DFT results

LaRuIn4 (Cmcm) by r2SCAN meta-GGA → energy above the convex hull 35 meV/atom, atomisation energy per atom 3.73 eV per atom, DOS(EF) 0.47 per eV per atom, Sommerfeld parameter γ from the bare DOS at EF 6.60 mJ/(mol K²), ρ 8.10 g cm⁻³